formula  symmetry  functional  remark  result
Rb2Np3HfO12  R-3m, rhombohedral  r²SCAN+U  -  total magnetic moment 0.00 μB/formula unit
Ta2NbAu4  I4/mmm, tetragonal  DFT-r2SCAN  -  total spin moment 0.00 μB per formula unit
1T-vanadium diselenide  -  r²SCANh  in its own antiferromagnetic order  total spin moment 0.00 μB/formula unit
Cs2ReCl6  Fm-3m  DFT (LDA)  other calculations of this phase find no net moment  magnetic moment 2.99 μB per formula unit
RbKNaGaCl6  P21, monoclinic  DFT-r2SCAN  -  net moment 0.00 μB per formula unit
TiFeCoAl  P4/nmm, tetragonal  DFT-r2SCAN  the magnetic order is undecided  magnetic moment per formula unit 0.01 μB
SrRh  I41/amd, tetragonal  DFT-r2SCAN  the magnetic order is undecided  net moment 0.27 μB/formula unit
B2 iron rhodium  Pm-3m, cubic  SCAN  -  net magnetic moment 4.40 μB per formula unit
Ba2EuTaO6  I4/m, tetragonal  DFT-r2SCAN  the magnetic order is undecided  net moment 6.0 μB/formula unit
Ba2NiWO6  Fm-3m  BEEF-vdW  in its own antiferromagnetic order  magnetic moment 0.00 μB/formula unit
ZnCrNiO4  Imma  PBE+U  -  total spin moment 4.00 μB/formula unit
TlBa2TaO6  Fm-3m, cubic  DFT-r2SCAN  -  total spin moment per formula unit 0.00 μB
NaPd3AsP5  C2/c, monoclinic  DFT-PBEsol  -  magnetic moment 0.00 μB/formula unit
YMnSiN  P4/nmm, tetragonal  DFT-r2SCAN  other calculations of this phase find no net moment  net moment 1.66 μB/formula unit
CuAl2SiTe6  P1, triclinic  r²SCAN+rVV10  -  net magnetic moment 0.00 μB/formula unit
Ba2SiTe4  P21/m, monoclinic  DFT-r2SCAN  -  total spin moment 0.00 μB/formula unit
orthorhombic antimony trisulfide  -  DFT-r2SCAN  -  magnetic moment 0.00 μB per formula unit
La2ZnBi4  P-4m2, tetragonal  DFT-r2SCAN  -  net magnetic moment 0.00 μB per formula unit
ZrWCoSi2  I-4m2  BLYP  another spin order may be lower  magnetic moment 1.15 μB/formula unit
PbAg2IrF8  P2/m, monoclinic  DFT-PBEsol  another spin order may be lower  total spin moment 0.94 μB/formula unit
CeRuPO  P4/nmm  DFT-r2SCAN  -  net magnetic moment 0.7 μB per formula unit
Sr2BN2I  P-6m2, hexagonal  r²SCAN+rVV10  -  magnetic moment 0.00 μB/formula unit
Cs2Sn2S5  C2/c, monoclinic  r²SCAN+rVV10  -  net moment per formula unit 0.00 μB
K8Li8Pb7RhF48  C2, monoclinic  PBE0  the magnetic order is undecided  magnetic moment per formula unit 1.00 μB